DFT results

Crystal  Symmetry  Method  Result
SrYAgTe3  P21/m  r²SCAN+rVV10  volume of the unit cell (12 atoms) 376.4 Å³
Sb2O2Se  P21/m  r²SCAN+D4  volume of the unit cell 230.5 Å³; number of atoms in the cell 10; volume per atom 23.05 Å³
Mg2NiIn8  P4/mmm  r2SCAN  volume of the unit cell (11 atoms) 250.9 Å³; volume per atom 22.81 Å³
Pu2O2Te  I4/mmm  r2SCAN  volume of the unit cell (10 atoms) 203.2 Å³
Li2CuO2  Immm  r²SCAN+U  volume of the unit cell 97.10 Å³; number of atoms in the cell 10
Mg3HgS4  P-43m  r2SCAN  volume of the unit cell 187.5 Å³; number of formula units Z 1; volume per atom 23.44 Å³
LiBa2CuO4  P4/mmm  r2SCAN  volume of the unit cell (8 atoms) 121.6 Å³
CaTe (calcium telluride)  P63/mmc  PBEsol  volume of the unit cell (4 atoms) 126.5 Å³
titanium dioxide(B)  C2/m  Buckingham (force field)  volume of the unit cell (24 atoms) 286.5 Å³; volume per atom 11.94 Å³
xenotime YPO4  I41/amd  SevenNet-l3i5 (machine-learned potential)  volume of the unit cell 295.9 Å³; number of formula units Z 4
V4Co4SiGe3  P-43m  PET-OMat-S (machine-learned potential)  volume of the unit cell 165.3 Å³; number of formula units Z 1; volume per atom 13.78 Å³
Li3PSe4 (lithium tetraselenophosphate)  I-42m  SevenNet-0+D3(BJ) (machine-learned potential)  volume of the unit cell 353.0 Å³; number of formula units Z 2
Zr2TaRu6In3  Cmmm  HSE06  volume of the unit cell 393.9 Å³; number of atoms in the cell 24
(S4)(BBr4)2  C2/m  r²SCAN+D4  volume of the unit cell 824.6 Å³; number of atoms in the cell 28
SnGe2Te2Se  P1  PET-OMat-S (machine-learned potential)  volume of the unit cell 346.1 Å³; number of atoms in the cell 12
SnTe (tin telluride)  P63/mmc  r2SCAN  volume of the unit cell (4 atoms) 131.9 Å³
Sr3Al4Si2  P-3m1  r2SCAN  volume of the unit cell (9 atoms) 234.2 Å³
Au3In3N2Sb2  P4mm  PBEsol  volume of the unit cell (Z = 1) 201.3 Å³; volume per atom 20.13 Å³
K2Ba2OTe2  I4/mmm  r²SCAN+rVV10  volume of the unit cell 467.3 Å³; number of formula units Z 2; volume per atom 33.38 Å³
K2Li2PtO4  C2/m  HSE06  volume of the unit cell (18 atoms) 216.7 Å³
Pb3SiO  Pm-3m  LAK  volume of the unit cell (5 atoms) 130.8 Å³
BaMgPtGe2  I-4m2  SevenNet-0 (machine-learned potential)  volume of the unit cell (10 atoms) 223.3 Å³
CdZnHg2STe3  Amm2  vdW-DF2  volume of the unit cell (16 atoms) 565.4 Å³
CaRu2As2  I4/mmm  r2SCAN  volume of the unit cell 181.0 Å³; number of formula units Z 2; volume per atom 18.10 Å³
FeRhAl2  P4/mmm  r2SCAN  volume of the unit cell (Z = 1) 51.68 Å³
manganosite (manganese(II) oxide)  -  LAK  volume of the unit cell 88.80 Å³; number of formula units Z 4
Ta2ZrAsP2  Amm2  PBEsol  volume of the unit cell (Z = 2) 202.8 Å³
ordered Hf0.75Zr0.25  Pm-3m  LDA  volume of the unit cell 83.76 Å³; number of atoms in the cell 4
RuNi2Al3  P4/mmm  r2SCAN  volume of the unit cell (Z = 1) 73.93 Å³
MgNiO2  R-3m  PBEsol  volume of the unit cell (hexagonal axes, 12 atoms) 109.0 Å³
TaRu11  R32  PET-MAD-S 1.6 (machine-learned potential)  volume of the unit cell (hexagonal axes) 499.0 Å³; number of atoms in the cell 36; volume per atom 13.86 Å³
CsScBr4  Pnma  HSE06  volume of the unit cell (24 atoms) 1062 Å³